DFT results

We ran HSE06 on Co on Si's site in amorphous Si2N2O (mean over sites) (remark: this method failed its lab check in oxides; a learned potential made the glass; often metastable) and found that its transition level below conduction band (+1/0) is 4.45 eV.

When the hafnium self-interstitial (Hfᵢ) in trihafnium tetranitride (C2/m, monoclinic) is calculated with r2SCAN with HSE06 band edges (remark: further charges may be stable), the transition level below conduction band (+1/0) is 0.00 eV.

We ran HSE06 on substitutional tantalum on the titanium site (Ta(Ti)) in anatase titania (remark: further charges may be stable) and found that its transition level below conduction band (+1/0) is 0.00 eV.

When a tungsten vacancy (V(W)) in WMg₃O₆ (R3̄, rhombohedral) (3b position, fractional coordinates 0, 0, 0.5) is calculated with r2SCAN with HSE06 band edges, the transition level below conduction band (+4/+3) is 3.85 eV, the transition level above valence band (-1/-2) is 2.09 eV, the transition level below conduction band (-1/-2) is 2.72 eV, the transition level above valence band (-2/-4) is 3.14 eV and the transition level below conduction band (-2/-4) is 1.67 eV.

When Co on Zn's site in Sr2ZnPdO5 (Cmc21) is calculated with r2SCAN with HSE06 band edges (remark: further charges may be stable), the transition level below conduction band (+3/+1) is 1.81 eV.

We ran HSE06 on Ag on Nb's site in Ag3NbSe2S2 (Cmm2) (remark: further charges may be stable) and found that its transition level below conduction band (+1/0) is 2.11 eV, its transition level above valence band (0/-1) is 0.87 eV, its transition level below conduction band (0/-1) is 1.41 eV, its transition level above valence band (-1/-2) is 2.12 eV and its transition level below conduction band (-1/-2) is 0.16 eV.

We ran HSE06 on C on O's site in BaAgP3O9 (P212121) (site 4a at 0.08 0.4 0.77) (remark: further charges may be stable) and found that its transition level below conduction band (0/-1) is 3.69 eV, its transition level above valence band (-1/-2) is 3.44 eV and its transition level below conduction band (-1/-2) is 1.69 eV.

We ran r2SCAN with HSE06 band edges on substitutional manganese on the magnesium site (Mn(Mg)) in double perovskite lanthanum magnesium titanate (remark: further charges may be stable) and found that its transition level below conduction band (+5/+2) is 4.80 eV, its transition level above valence band (+2/+1) is 2.80 eV, its transition level below conduction band (+2/+1) is 2.14 eV, its transition level above valence band (+1/0) is 3.09 eV and its transition level below conduction band (+1/0) is 1.85 eV.

We ran HSE06 on Sn vacancy in Ca2TiSnSi2O10 (P-1) and found that its transition level below conduction band (+4/+3) is 4.49 eV, its transition level above valence band (+3/+2) is 1.12 eV, its transition level below conduction band (+3/+2) is 3.93 eV, its transition level above valence band (+2/+1) is 1.46 eV and its transition level below conduction band (+2/+1) is 3.59 eV.

We ran r2SCAN with HSE06 band edges on substitutional oxygen on the fluorine site (O(F)) in ZnBa₂F₆ (I4/mmm, tetragonal) (4c site (0, 0.5, 0)) and found that its transition level below conduction band (+1/0) is 6.63 eV, its transition level above valence band (0/-1) is 2.51 eV and its transition level below conduction band (0/-1) is 4.83 eV.

When interstitial H in MgZrN2 (R-3m) is calculated with r2SCAN with HSE06 band edges, the transition level below conduction band (+1/0) is 0.00 eV.

When substitutional holmium on the lanthanum site (Ho(La)) in double perovskite lanthanum zinc titanate is calculated with r2SCAN with HSE06 band edges (remark: 4f levels left out), the transition level below conduction band (+2/0) is 4.31 eV.